Task: estimate the PBE+U result for Ag2CoCrO4 (space group C2/m).
Answer: conventional cell volume (32 atoms) 362.2 Å³

Task: estimate the r2SCAN+rVV10 result for Ge2Se3 (space group R-3m).
Answer: conventional cell volume (hexagonal axes, 15 atoms) 331.9 Å³

Task: estimate the r²SCAN result for PbSrNb2O6 (space group P4/mmm).
Answer: conventional cell volume (Z = 1) 132.7 Å³

Task: estimate the optB86b-vdW result for Ba3Tb2P4S16 (space group Pbcn).
Answer: conventional cell volume 2455 Å³ and number of atoms in the cell 100

Task: estimate the r²SCAN result for VMnAl2 (space group Imm2).
Answer: conventional cell volume (8 atoms) 101.5 Å³

Task: estimate the r²SCAN result for Hf2Zr3O10 (space group C2/m).
Answer: conventional cell volume 327.3 Å³, number of formula units Z 2 and volume per atom 10.91 Å³

Task: estimate the PBE result for InAuS3 (space group Cc).
Answer: conventional cell volume (20 atoms) 499.0 Å³

Task: estimate the r²SCAN result for LaCu3Al2 (space group Cmmm).
Answer: conventional cell volume 202.2 Å³ and number of atoms in the cell 12